Computed values

Q: What does DFT-r2SCAN give for the (100) surface of Ba2AgAu3Zn4 [P-4m2] (ending in BaAgAuZn2 over BaAu2Zn2)?
A: The vacuum work function is 3.34 eV.

Q: What does DFT-r2SCAN give for a tetragonal Co₅Ti(113) slab [P4/mmm]?
A: The vacuum work function is 4.91 eV.